Simulation summary

We ran GFN1-xTB (tight binding) on PtPb3Se2Te2 (Pm) (remark: doubtful: it relaxed to a cell whose proportions differ from the given one's by over 8%) and found that its unit-cell volume (Z = 1) is 209.9 Å³ and its volume per atom is 26.24 Å³. We ran DFT (r2SCAN) on Li2O (Fm-3m) and found that its unit-cell volume is 95.64 Å³ and its number of formula units Z is 4. We ran DFT (r2SCAN) on orthorhombic Y₃Ge₂Te (Pmmn, No. 59) and found that its unit-cell volume is 299.8 Å³ and its number of atoms in the cell is 12. When BaAgZn (P-6m2) is calculated with DFT (r2SCAN), the unit-cell volume (Z = 1) is 86.97 Å³ and the volume per atom is 28.99 Å³. We ran DFT (r2SCAN) on cubic Cu₄YMg (F4̄3m, No. 216) and found that its unit-cell volume (Z = 4) is 369.2 Å³. We ran Tersoff (force field) on cubic ordered Si₀.₃₇₅Ge₀.₆₂₅ (P4̄3m, No. 215) and found that its unit-cell volume (8 atoms) is 172.8 Å³ and its volume per atom is 21.60 Å³. When TaN (P-62m) is calculated with DFT (r2SCAN), the unit-cell volume is 68.16 Å³, the number of atoms in the cell is 6 and the volume per atom is 11.36 Å³. When Sr2TiZrO6 (Fm-3m) is calculated with MACE-MPA-0 (machine-learned potential), the unit-cell volume (40 atoms) is 538.5 Å³.